Within r²SCAN, inverse Heusler Mn₂NiGe is found to have a NN Mn–Ge separation of 2.56 angstrom, a dNN(Mn–Mn) of 2.56 angstrom and a NN Mn–Ni separation of 2.56 angstrom.

SrSnF6 (space group Fm-3m) was studied in HSE06, where its computed minimum direct energy gap equals 8.10 eV, its computed electronic band gap Eg with SOC included equals 8.09 eV and its computed direct band gap with SOC equals 8.09 eV.

Within r²SCAN, Mg11Pt4In9 (space group Cmmm) is found to have a computed electronic band gap Eg with SOC included of 0.00 eV.

a-La₂O₃-HfO₂-ZrO₂ (molar ratio 24.2:41:34.8) was studied in r²SCAN+rVV10 (remark: a learned potential made the glass), where its electronic contribution to the dielectric constant equals 4.39 and its static dielectric constant ε0 equals 24.6.

Within DD-r²SCANH, SrZn₂TeO₆ (space group R3̄) is found to have a computed lowest direct band-gap energy E_dir of 5.926 eV.

Within PBEsol, Cd₄Ag (space group I4/m) is found to have a volume of 19 A^3/atom.

Within r²SCAN, SrLaZn10 (space group Pmmm) is found to have a mean Sr Bader volume of 18.8 Å3, a mean La Bader volume of 22.8 Å3 and a mean Zn Bader volume of 17.5 Å3.

Sc₈P₃Se₄ (space group C2/m) was studied in r²SCAN, where its small-sphere absorption in water over the 400–700 nm range equals 19 μm²/μm³ and its small-sphere absorption in water over the 700–1350 nm range equals 13 μm²/μm³.